Simulation summary

formula	space group	method	remark	result
trigonal PbSi₃C₂Ge₂	P3m1, trigonal	DFT (LDA)	-	volume of the conventional unit cell (8 atoms) 128.6 Å³
D022 Mn₃Ga	-	DFT-PBEsol	-	unit cell volume 96.62 Å³; number of formula units Z 2
orthorhombic Mo₂WN₃	Cmc2₁, orthorhombic	MACE-MPA-0 (machine-learned potential)	-	volume of the conventional unit cell (Z = 4) 238.4 Å³; volume per atom 9.932 Å³
tetragonal NaGaGeSe₄	I4̄, tetragonal	DFT-HSE06	-	unit cell volume (Z = 2) 387.6 Å³
monoclinic ordered Sn₀.₅Ge₀.₅Te	C2, monoclinic	MACE-MPA-0 (machine-learned potential)	-	unit cell volume 738.6 Å³; number of atoms in the cell 24
triclinic SrCu₂SiSSe₃	P1, triclinic	DFT-r2SCAN	-	unit cell volume (8 atoms) 181.9 Å³; volume per atom 22.73 Å³
cubic ZnF₂	Fm3̄m, cubic	DFT-PBE	-	cell volume (Z = 4) 131.3 Å³
rhombohedral Sr₅La₂Mn₂O₁₀	R3̄m, rhombohedral	r²SCAN+U	-	cell volume V (hexagonal axes) 930.2 Å³; number of formula units Z 3
AuAlF5	P4/n	HSE06+D3(BJ)	-	unit cell volume (Z = 2) 207.0 Å³
trigonal IrCu₄Al₃	P3m1, trigonal	MACE-MPA-0 (machine-learned potential)	-	volume of the conventional unit cell 109.1 Å³; number of formula units Z 1
cubic TiTe₂	Pa3̄, cubic	DFT (LDA)	doubtful	cell volume V 297.7 Å³; number of formula units Z 4
orthorhombic In₃P₂Sb	Imm2, orthorhombic	BLYP	-	cell volume V 381.3 Å³; number of formula units Z 2